Computed values

Cu2 Hg1 S2 Se2 Sn1 in C2, #5 | HSE06 | cell volume V (16 atoms): 371.0 Å³
rock-salt RbF | r2SCAN | cell volume V: 179.0 Å³ | number of formula units Z: 4 | volume per atom: 22.38 Å³
Hf1 O8 Si2 Zr1 in I-4m2, #119 | PBEsol | cell volume V: 259.4 Å³ | number of formula units Z: 2
Ni1 Pd3 Si2 in P-4m2, #115 | r2SCAN+rVV10 | cell volume V: 87.05 Å³ | number of formula units Z: 1